Computed values

Within r²SCAN+rVV10 shifted to the HSE06 gap, Sr2Cu2NpSe5 (strontium copper neptunium selenide) (space group C2/m, #12) is found to have a calculated onset above band gap of 0.12 eV, an onset of direct absorption at 10 per μm of 1.87 eV, a direct absorption at 589 nm of 12 per μm and an efficiency of an ideal solar cell 0.5 μm thick by direct absorption of 29.6 %. RbAg(SO4)2 (space group C2/m, #12) was studied in r²SCAN shifted to the HSE06 gap, where its calculated onset above band gap equals 0.01 eV, its onset of direct absorption at 10 per μm equals 1.88 eV, its direct absorption at 589 nm equals 19 per μm and its efficiency of an ideal solar cell 0.5 μm thick by direct absorption equals 28.5 %. ZnNi2O4 (zinc nickel oxide) (space group Cm, #8) was studied in r²SCAN+U shifted to the HSE06 gap, where its calculated onset above band gap equals 0.39 eV, its onset of direct absorption at 10 per μm equals 1.80 eV, its direct absorption at 589 nm equals 19 per μm and its efficiency of an ideal solar cell 0.5 μm thick by direct absorption equals 22.9 %. TiOF (space group Pmmn) was studied in r²SCAN+U+rVV10 shifted to the HSE06 gap, where its calculated onset above band gap equals 0.82 eV, its direct absorption at 589 nm equals 0.00 per μm and its efficiency of an ideal solar cell 0.5 μm thick by direct absorption equals 5.4 %. Within r²SCAN+U shifted to the HSE06 gap, TiF3 (titanium trifluoride) (space group Cmmm, #65) is found to have a calculated onset above band gap of 0.41 eV, an onset of direct absorption at 10 per μm of 3.92 eV, a direct absorption at 589 nm of 0.00 per μm and an efficiency of an ideal solar cell 0.5 μm thick by direct absorption of 2.4 %. Cs2Bi2PuS6 (cesium bismuth plutonium sulfide) (space group C2/m, #12) was studied in r²SCAN+rVV10 shifted to the HSE06 gap, where its calculated onset above band gap equals 0.49 eV, its onset of direct absorption at 10 per μm equals 3.71 eV, its direct absorption at 589 nm equals 2.6 per μm and its efficiency of an ideal solar cell 0.5 μm thick by direct absorption equals 17.2 %. Ba2BiBr (space group R-3m) was studied in r²SCAN+rVV10 shifted to the HSE06 gap, where its calculated onset above band gap equals 0.16 eV, its onset of direct absorption at 10 per μm equals 1.83 eV, its direct absorption at 589 nm equals 15 per μm and its efficiency of an ideal solar cell 0.5 μm thick by direct absorption equals 28.0 %. Sr2P7Cl (space group C2/c, #15) was studied in r²SCAN+rVV10 shifted to the HSE06 gap, where its calculated onset above band gap equals 0.05 eV, its onset of direct absorption at 10 per μm equals 2.93 eV, its direct absorption at 589 nm equals 0.00 per μm and its efficiency of an ideal solar cell 0.5 μm thick by direct absorption equals 8.8 %.